Formula & Space group & System & Theory & Remark & Result \\
\hline
ScGe$_{1-x}$Si$_x$ (x = 0.5) & Cmcm & random substitutional alloy & DFT-r2SCAN & - & enthalpy of mixing 5.3 meV/atom; regular-solution interaction parameter 0.043 eV per shared site; volumetric mass density 4.26 g/cc; relative volume deviation from Vegard's law -0.1 % \\
Rb$_2$Zn$_3$S$_4$ & Ibam & for T = 300 K & DFT-r2SCAN & - & lattice thermal conductivity κ$_L$ of an individual 100 nm crystallite along the a axis 1.5 W m-1 K-1; lattice thermal conductivity κ$_L$ of an individual 100 nm crystallite along the b axis 1.3 W m-1 K-1; c-axis lattice thermal conductivity of a single 100 nm grain 0.79 W m-1 K-1 \\
BeZrTe & Cmcm & - & r2SCAN+rVV10 & - & net magnetic moment μ 0.0 μB/atom \\
Pt$_2$NiGe & I4/mcm & - & DFT-r2SCAN & - & average imaginary part of the interband relative permittivity (800–2500 nm) 35 \\
NaSmTe$_2$ & R$\bar{3}$m & - & r2SCAN and r2SCAN+rVV10 & - & total (electronic + ionic) dielectric constant 15 \\
Y4N3S & P63/mmc & - & DFT-r2SCAN & - & interband contribution to ε$_2$ at 0.5 eV 1.2; interband contribution to ε$_2$ at 0.75 eV 22; interband contribution to ε$_2$ at 1 eV 22; interband contribution to ε$_2$ at 1.25 eV 7.6; interband contribution to ε$_2$ at 1.5 eV 2.7; interband contribution to ε$_2$ at 2 eV 0.68 \\
Ni$_{12}$GaB$_5$ & Immm & - & DFT-r2SCAN & - & electric field gradient (EFG) V$_{zz}$ at gallium nuclei -3.95 ×10²¹ V/m²; EFG asymmetry (Ga) 0.57; absolute value of the nuclear quadrupole coupling constant of gallium 16.3 MHz; highest NQR transition frequency for Ga 8.60 MHz \\
Sc$_2$RhPtAl$_4$ & Amm2 & - & DFT-r2SCAN & - & CIELAB lightness L* 77; a* value 2; b* (CIELAB color) 5; C* (CIELAB color) 5 \\
Hf$_3$N$_2$ & R3m & - & AM05 & - & electronic density of states near the Fermi level (within about 0.2 eV) 0.613 states/eV per atom \\
BaCu$_2$GeSeS$_3$ & P1 & - & DFT-r2SCAN & - & E$_f$ -0.9 eV/atom \\
K2BaTa2O7 & I4/mmm & at 600 K & DFT-r2SCAN & - & 50% thermal conductivity accumulation frequency 81 cm⁻¹; 90% thermal conductivity accumulation frequency 350 cm⁻¹ \\
Si$_{0.62}$B$_{0.38}$O$_{1.102}$N$_{0.472}$ glass & - & - & r2SCAN+rVV10 & a learned potential made the glass; the cells have voids & longitudinal speed of sound 6.89 km/s; transverse acoustic velocity 3.96 km/s \\
Y$_3$Al$_4$Ge$_2$ & C2/m & - & DFT-r2SCAN & - & hyperbolic window width 0.00 eV; average imaginary part of the interband relative permittivity (800–2500 nm) 23 \\
K$_2$CoI$_5$ & I4mm & - & r2SCAN+U+rVV10 & - & mean atomic volume 40 Å^3/atom \\
Y$_2$Ni$_4$RuGe$_3$ & P$\bar{4}$m2 & - & DFT-r2SCAN & - & Drude plasma energy ħΩ_p 3.74 eV; Fermi velocity v$_F$ (rms) 3.91 ×10⁵ m/s; ρ$_{0λ}$ product 14.4 ×10⁻¹⁶ Ω m²; smallest intraband plasma frequency 2.48 eV; maximum Drude plasma frequency 4.23 eV; product of resistivity and electron mean free path along the most favourable axis 11.3 ×10⁻¹⁶ Ω m² \\
K$_4$PbU$_3$O$_{12}$ & Im$\bar{3}$m & - & DFT-r2SCAN & - & bulk/shear modulus ratio 2.37; longitudinal sound velocity 5.07 km/s; speed of sound (transverse waves) 2.64 km/s; mean sound speed 2.95 km/s; Debye temperature 344 K; κ$_{ph}$,min 0.88 W m-1 K-1 \\
Sr$_2$Mg(CO$_3$)$_3$ & P31c & - & DFT-r2SCAN & - & volumetric mass density 3.41 g/cc; energy above the lowest-energy combination of other phases 28 meV/atom; cohesive energy E$_c$ 5.93 eV/atom \\
HfTiPd4Al2 & P-6m2 & - & DFT-r2SCAN & - & absolute value of the nuclear quadrupole coupling constant of titanium 29.4 MHz; highest NQR transition frequency for Ti 6.30 MHz; electric field gradient (EFG) V$_{zz}$ at aluminum nuclei 4.13 ×10²¹ V/m²; EFG asymmetry (Al) 0.00; absolute value of the nuclear quadrupole coupling constant of aluminum 14.6 MHz; highest NQR transition frequency for Al 4.39 MHz \\
Pb3SnBr8 & R-3m & - & r2SCAN+rVV10 & - & effective mass of electrons 0.50 m0 \\
Tl2Cu3(AsF6)F6 & R-3m & - & r2SCAN+U+rVV10 & - & electric field gradient (EFG) V$_{zz}$ at arsenic nuclei 0.05 ×10²¹ V/m²; EFG asymmetry (As) 0.00; absolute value of the nuclear quadrupole coupling constant of arsenic 0.360 MHz; highest NQR transition frequency for As 0.180 MHz \\
Sr$_4$AgCu$_3$ & Pmm2 & -0.5% strain applied along the [100] axis & DFT-PBEsol & - & calculated bandgap 0.0 eV \\
Y$_2$Ir$_2$In & Immm & (100) in-plane biaxial strain of -3% & DFT-HSE06 & - & min. optical phonon freq. at Γ (imag. as negative) 70.73 cm⁻¹ \\
Cs2EuMgSb2 & P-4m2 & - & r2SCAN+rVV10 & - & E_above_hull 10 meV/atom; cohesive energy E$_c$ 2.75 eV/atom; volumetric mass density 4.70 g/cc; heat of formation with spin-orbit effects included -0.854 eV/atom \\
Fe3As & Pm-3m & (111) surface, 6.2 Å film & DFT (LDA) & - & electronic density of states near the Fermi level (within about 0.2 eV) 1.046 states/eV per atom; spin polarisation near the Fermi level -27.03 %; largest local magnetic moment (spin contribution) 2.025 μ_B; MCA energy (positive for easy-axis anisotropy) 0.079 meV/atom; areal magnetocrystalline anisotropy energy density of the film (easy axis positive) 0.714 mJ/m²; orbital moment of the most magnetic element 0.049 μ_B \\
Nb$_4$W & I4/m & +1.5% biaxial strain parallel to (001), zero out-of-plane strain & MACE-MPA-0 (machine-learned potential) & - & energy difference ΔE with respect to the unstrained lattice 10.48 meV/atom; mean in-plane stress σ$_∥$ (positive = tensile) 6.056 GPa \\
MgO & Fm-3m & interstitial Co, in the growth that favours it most & r2SCAN with HSE06 band edges & further charges may be stable & E$_f$(q = +2, E$_F$ = E$_{VBM}$) 1.91 eV; E$_f$(q = +1, E$_F$ = E$_{VBM}$) 4.64 eV; E$_f$(q = 0, E$_F$ = E$_{VBM}$) 9.46 eV; E$_f$(q = -1, E$_F$ = E$_{VBM}$) 15.72 eV \\
Na2Pb3PaSe6 & C2/m & - & r2SCAN+rVV10 & - & calculated direct gap E$_g$^dir 0.87 eV; calculated E$_g$^SOC 0.47 eV \\
Zr$_3$Te$_2$ & I4/mmm & - & optB86b-vdW & - & E$_{exfol}$ 31.2 meV/Å^2; monolayer ionization potential 4.28 eV; areal magnetization of an isolated monolayer 0 μB per nm²; calculated bulk-to-monolayer band-gap widening 0.00 eV; vacuum-level shift from one side of a freestanding layer to the other 0.00 eV \\
Pt$_3$Pb/InGaAs$_2$(001) interface & - & - & DFT-r2SCAN & - & interfacial energy -0.12 J m-2 \\
MnFe$_4$PtNi$_4$ (110) & P4mm & t$_{film}$ = 3.6 Å & DFT-HSE06 & - & net magnetic moment μ 2.1 μB/atom \\
Ti7MoN8 & Fm-3m & (110) surface, ending in Ti4N4 over Ti3MoN4 and, on the other side, ending in Ti3MoN4 over Ti4N4 & DFT-r2SCAN & - & γ$_{avg}$ 2.79 J m-2; mean direction-averaged surface stress (tensile positive) 1.2 N/m \\
K$_2$Co(CO$_3$)$_2$·4H$_2$O (100) & P2$_1$/c & H termination above O, from the bulk band edges & DFT-HSE06 & - & surface electron affinity χ 0.9 eV \\